formula & symmetry & measured & method & result \\
\hline
monoclinic MoTa$_{8}$W$_{2}$ & No. 12 & - & r2SCAN meta-GGA & shear modulus 78.5 GPa; Young's modulus 211 GPa; Poisson ratio 0.34; density 16.6 g/cm³; hydrostatic bulk modulus 225 GPa; universal anisotropy index 0.14 \\
triclinic C$_{6}$H$_{5}$K$_{2}$NaO$_{7}$ & No. 2 & - & r2SCAN+rVV10 & shear modulus 14.3 GPa; Young's modulus 37.2 GPa; Poisson ratio 0.30; density 2.13 g/cm³; hydrostatic bulk modulus 28.4 GPa; universal anisotropy index 1.2 \\
rhombohedral Ca$_{3}$F$_{2}$O$_{12}$Ta$_{4}$ & No. 166 & - & r2SCAN meta-GGA & shear modulus 97.5 GPa; Young's modulus 239 GPa; Poisson ratio 0.22; density 6.30 g/cm³; hydrostatic bulk modulus 144 GPa; universal anisotropy index 0.07 \\
hexagonal IrLa$_{2}$Si$_{3}$ & No. 191 & - & r2SCAN meta-GGA & shear modulus 65 GPa; Young's modulus 161 GPa \\
InSnSe3 & P-31m & - & r2SCAN+rVV10 & shear modulus 12.0 GPa; Young's modulus 31.7 GPa; Poisson ratio 0.32; density 5.62 g/cm³; hydrostatic bulk modulus 24.6 GPa; universal anisotropy index 11 \\
ferroelectric orthorhombic O$_{2}$Zr & - & O2Zr (baddeleyite, P21/c): shear modulus = 97 GPa; O2Zr (phase not stated): Young's modulus = 210 GPa (ceramic, sintered) & r2SCAN meta-GGA & shear modulus 107 GPa; Young's modulus 273 GPa \\
tetragonal AgCd$_{2}$InS$_{4}$ & No. 121 & - & r2SCAN+rVV10 & shear modulus 14.8 GPa; Young's modulus 41.1 GPa; Poisson ratio 0.39; density 4.85 g/cm³; hydrostatic bulk modulus 62.6 GPa; universal anisotropy index 1.4 \\
monoclinic BiPd$_{8}$Pt$_{2}$ & No. 12 & - & r2SCAN meta-GGA & shear modulus 39.7 GPa; Young's modulus 111 GPa; Poisson ratio 0.40; density 13.9 g/cm³; hydrostatic bulk modulus 182 GPa; universal anisotropy index 2.3 \\
Ba3Ge6O12N2 & P-3 & - & r2SCAN meta-GGA & shear modulus 30.3 GPa; Young's modulus 79.0 GPa; Poisson ratio 0.30; density 5.10 g/cm³; hydrostatic bulk modulus 64.9 GPa; universal anisotropy index 1.9 \\
CrFeRh2 & I4/mmm & - & r2SCAN meta-GGA & shear modulus 113 GPa; Young's modulus 287 GPa; Poisson ratio 0.27; density 9.83 g/cm³; hydrostatic bulk modulus 205 GPa; universal anisotropy index 1.1 \\
cubic O$_{3}$SrTc & No. 221 & - & r2SCAN meta-GGA & shear modulus 96 GPa; Young's modulus 246 GPa \\
tetragonal MgNi$_{2}$Zn$_{2}$ & No. 127 & - & r2SCAN meta-GGA & shear modulus 53.2 GPa; Young's modulus 140 GPa; Poisson ratio 0.31; density 6.87 g/cm³; hydrostatic bulk modulus 126 GPa; universal anisotropy index 0.89 \\